YLaSe$_3$ (#62), T = 300 K; r2SCAN+rVV10; lattice thermal conductivity: 2.3 W/(m K); isotopically pure lattice thermal conductivity: 2.3 W/(m K); lattice thermal conductivity in 100 nm grains: 1.8 W/(m K); lattice thermal diffusivity: 1.5 mm²/s; isochoric heat capacity: 1.52 MJ/(m³ K); heat capacity weighted anharmonic linewidth percent of frequency: 1.5
ordered Mg$_{0.25}$Cd$_{0.75}$O (#65), T = 300 K; r²SCAN; lattice thermal conductivity: 5.4 W/(m K); isotopically pure lattice thermal conductivity: 5.4 W/(m K); lattice thermal conductivity in 100 nm grains: 3.2 W/(m K); lattice thermal diffusivity: 1.8 mm²/s; isochoric heat capacity: 2.94 MJ/(m³ K); heat capacity weighted anharmonic linewidth percent of frequency: 5.3
AgYBaSe$_2$S (#63), T = 300 K; r2SCAN+rVV10; lattice thermal conductivity (a): 3.1 W/(m K); lattice thermal conductivity (b): 1.8 W/(m K); lattice thermal conductivity (c): 2.6 W/(m K)
AlInMgF$_6$ (#149), T = 300 K; r²SCAN; lattice thermal conductivity (a): 1.9 W/(m K); lattice thermal conductivity (b): 1.9 W/(m K); lattice thermal conductivity (c): 0.44 W/(m K)